DFT results

Ca2Mg2SiGe (Cm) by r2SCAN -> energy difference ΔE with respect to the Pmc21 ordered configuration 0.038 meV/atom